Computed values

With r²SCAN, we obtain for SnBa2Sb2S6 (space group P-3, trigonal) a cell volume V of 331.6 Å³ and a number of atoms in the cell of 11.